Computed values

Sc2TiO5 in Cmcm | rigid-ion Morse (force field) | unit cell volume (32 atoms) 407.1 Å³ | volume per atom 12.72 Å³
cubic IrAsTe in P2₁3 | LDA | unit cell volume (12 atoms) 233.2 Å³
Pb2HfNbO6 in Fm-3m | PBEsol | cell volume V 542.8 Å³ | number of atoms in the cell 40
wulfenite (PbMoO₄) | r2SCAN | unit cell volume 359.0 Å³ | number of atoms in the cell 24 | volume per atom 14.96 Å³
rhombohedral V₂RuNiSi₂ in R3m | PBEsol | unit cell volume (hexagonal axes) 261.2 Å³ | number of formula units Z 3
tetragonal TaFePt₂ in I4/mmm | r2SCAN | unit cell volume (Z = 2) 119.0 Å³
trigonal RbKSeS in P3m1 | rMS-RPBEl | volume of the unit cell 156.6 Å³ | number of formula units Z 1
wurtzite AlN | PBEsol+D3(BJ) | unit cell volume 41.46 Å³ | number of formula units Z 2